Computed values

chromium tungsten oxide (Cr₂WO₆) (space group Pbcn) / r²SCAN+U+rVV10 / largest local moment 2.29 μB / saturation magnetization 0.00 T / energy advantage of parallel spin alignment over the best alternative arrangement -8 meV per magnetic atom [expt.: Cr2WO6 (P42/mnm): ordered moment = 2.14 μB (for Cr, 4.2 K)]
Y₄CNSe₂ (space group P2/m) / DFT-r2SCAN / N(EF) 0.25 per eV per atom
intermetallic LaMg₈ (space group I4/mmm) / DFT-r2SCAN / real permittivity ε′ at 633 nm -22 / optical dielectric constant (imaginary part, 633 nm) 23
NaVO2F2 (space group P21), Mg on Na's site / r²SCAN with HSE06 band edges (remark: further charges may be stable) / unpaired electron count at charge +1 0.00 / unpaired electron count at charge 0 1
MgV2Rh3Sb3 (space group Cc) / r²SCAN shifted to the HSE06 gap / RI at 589 nm (32° from the c axis) 5.43 / index of refraction for b-polarized light (589 nm) 5.52 / principal refractive index at 589 nm (52° from a) 5.74
Hf4CN3 (space group R-3m), interstitial Cl / DFT-r2SCAN (remark: with one N atom pushed out of its site) / volume change on inserting one Cl atom 24.0 Å³
intermetallic MnCuAl (space group P4/nmm) / DFT-r2SCAN / average volume per atom 13 Å^3/atom
Nb6PdAu (space group Pm-3) / DFT-r2SCAN / C_abs/V of a small sphere in water (400–700 nm) 10 μm²/μm³ / C_abs/V of a small sphere in water (700–1350 nm) 3.0 μm²/μm³
ZrGeSb (space group P4/nmm), +2% uniaxial strain along [001] / DFT-r2SCAN / lattice constant a 3.808 Å / unit-cell edge length c 8.870 Å / ρ 7.375 g/cm3 / average nearest-neighbor distance ⟨dNN⟩ 2.859 Å / d_min(Ge–first shell) 2.693 Å / maximum distance from Ge to its first-shell neighbors 2.913 Å
72SnO₂–20.4WO₃–7.5Ga₂O₃ glass (mol%) / DFT-r2SCAN (remark: a learned potential made the glass) / zero-frequency dielectric constant 14.399
C22H19NOSe (space group P1), at 1 GPa / HLE17 / calculated direct gap Eg,dir 2.233 eV
barium nickel germanide (BaNi₂Ge) (space group Pmmn) / DFT-r2SCAN (remark: metallic, and in good metals electrons carry most of the heat) / Wiedemann–Franz electronic thermal conductivity at 300 K 37 W m⁻¹ K⁻¹ / B/G 2.69 / longitudinal wave speed cL 3.86 km/s / shear wave velocity 1.93 km/s / mean sound speed 2.16 km/s / Debye temperature TD 235 K / lower limit of lattice thermal conductivity 0.57 W m⁻¹ K⁻¹
barium vanadium oxide (BaV₃O₈) (space group P1̄) / r²SCAN+U / first moment of the normalized barium partial phonon density of states 70 cm^-1 / first moment of the normalized vanadium partial phonon density of states 364 cm^-1 / first moment of the normalized oxygen partial phonon density of states 426 cm^-1
strontium silver bromide (SrAg₄Br₈) (space group R3̄m) / DFT-HSE06 / magnitude of the largest Br magnetic moment within atomic spheres 0.33 μB / magnitude of the largest Ag magnetic moment within atomic spheres 0.21 μB
SrBi4Ti4O15 (space group Cmc21) / r²SCAN shifted to the HSE06 gap / refractive index along the a axis at 589 nm 2.40 / index of refraction for b-polarized light (589 nm) 2.45 / index of refraction along c at a wavelength of 589 nm 2.38
Pd8In (space group I4/mmm) / DFT-r2SCAN / elastic constant C11 257 GPa / elastic constant C12 109 GPa / elastic constant C13 160 GPa / elastic constant C33 210 GPa / elastic constant C44 76.3 GPa / elastic constant C66 25.2 GPa
intermetallic Ag₃Au₆Zn (space group P2₁/m) / DFT-r2SCAN / mean net atomic charge of Ag from Bader analysis 0.22 e / mean net atomic charge of Au from Bader analysis -0.22 e / mean net atomic charge of Zn from Bader analysis 0.68 e
intermetallic VMo₁₁ (space group Immm) / DFT-r2SCAN / ΔHf 0.0 eV per atom
cesium cobalt fluoride (CsCoF₃) (space group C2/m) / r²SCAN+U / elastic constant C11 75.4 GPa / elastic constant C12 32.0 GPa / elastic constant C13 30.2 GPa / elastic constant C22 75.3 GPa / elastic constant C23 30.4 GPa / elastic constant C33 97.3 GPa
amorphous Ag24S76 / r²SCAN+rVV10 (remark: a learned potential made the glass) / mass density 3.773 g/cm3 / modulus of elasticity 26.1 GPa / average coordination number 3.24 / average bond length d_avg 2.404 Å / formation energy relative to the pure elements 0.0669 eV per atom
orthorhombic BiMnO₃, double counting: fixed, bands: pbesol, kelvin: 600 / PBEsol+DMFT at 600 K with a fixed double counting / magnetic-ion contribution to the states at the poorer edge of the DMFT gap (0 if there is no gap or a wide band sets it) 0.00 %
intermetallic Ba₂CaPd₄Sn₃ (space group P4̄m2) / DFT-r2SCAN / size of the Ca NMR quadrupolar coupling CQ 3.84 MHz / highest ν_NQR(Ca) 0.824 MHz
Mg2Rh3In (space group Cmmm), -2.25% uniaxial strain along [100] / PET-OMat-S (machine-learned potential) / wavenumber of the lowest-lying optical phonon at the Brillouin zone centre (negative if imaginary) 80.25 cm^-1
marcasite-type OsP₂ / DFT-r2SCAN / electronic contribution to the dielectric constant 16.2 / ε_ion 11.3 / refractive index (RI) 4.02 / Δn 0.465 / reflectance in the transparent region below the gap 0.362 / electronic polarisability 8.84 Å³ per formula unit